First-principles data

We ran r2SCAN on rhombohedral Al2ZnAu4Cu (R-3m) and found that its G is 27.0 GPa, its Young's modulus (Y) is 76.4 GPa, its Poisson ratio is 0.41, its mass density is 13 g/cm^3, its B is 146 GPa and its universal anisotropy index A^U is 8.7.
When the point defect V(Te) (q = 0) in orthorhombic Pd5Te (Cmmm) (36-atom cell, Pd-rich) is calculated with SevenNet-l3i5 (machine-learned potential), the energy of formation is 1.11 eV.
We ran r2SCAN on monoclinic Zn2Au6Pd (C2/m) and found that its ΔH_f is -0.18 eV atom⁻¹.
When orthorhombic PuLa3O4Cl4 (Pmm2) is calculated with r2SCAN, the electron density-of-states effective mass is 5.4 m_e, the effective DOS N_c (T = 300 K) is 3.1e+20 per cm³, the energy offset of the next same-spin conduction band is 0.17 eV, the spin splitting between the conduction band edges is 1.00 eV, the valence-band hole effective mass is 33 m_e and the density of states effective mass of holes is 10 m_e.
We ran r2SCAN on trigonal Ga3NiCo2 (P-3m1) and found that its EFG V_zz (Ni) is -1.11 ×10²¹ V/m², its asymmetry parameter of the electric field gradient at Ni is 0.09, its magnitude of C_Q(Ni) is 4.34 MHz and its frequency of the uppermost Ni NQR line is 2.17 MHz.
When Bi6WO12 (R-3) is calculated with r2SCAN+rVV10, the mean on-site interatomic force constant (IFC) for Bi is 207 N/m, the mean on-site interatomic force constant (IFC) for W is 500 N/m and the mean on-site interatomic force constant (IFC) for O is 152 N/m.
When a film with its surfaces parallel to the (0001) planes of Co (about 15 Å thick, with Cu for the outermost Co) is calculated with HSE06, the magnetic moment per atom is 1.78 μB/atom.
When tetragonal Cu2Y2O5 (P42/m) is calculated with PET-OMat-S (machine-learned potential) (remark: without LO-TO splitting), the highest Γ-point phonon frequency is 585 cm-1.
When the point defect N(S) in tetragonal MgCu2SiS4 (I-42m) is calculated with r2SCAN with HSE06 band edges (remark: further charges may be stable), the ZPL position for electron capture by a center of charge 0 is 2.20 eV, the structural relaxation energy after a defect of charge 0 captures an electron is 0.22 eV, the average phonon energy for electron capture in charge state 0 is 52 meV, the classical CC-diagram barrier to nonradiative electron trapping by a defect of charge 0 is 4.50 eV, the emission peak energy for radiative electron capture in charge state 0 is 1.98 eV and the free-to-bound emission linewidth at room temperature (electron capture in charge state 0) is 0.29 eV.
We ran r2SCAN+rVV10 on monoclinic TiSbO3Cl (C2/m) and found that its hole effective mass at 7° from the a axis is 1.2 m_e, its hole effective mass along the b axis is 2.2 m_e and its m_h at 7° to the (001) plane normal is 9.0 m_e.
When monoclinic Al8Pd7Ag (Cm) is calculated with PBEsol, the ΔH_f is -0.66 eV atom⁻¹.
When a dilute Zr dopant in fluorite-type NiSi2 is calculated with r2SCAN (remark: it replaces Si; with a chemical potential of -0.1 eV for the replaced atom), the enthalpy of dissolution of the solute from its elemental form is 0.06 eV.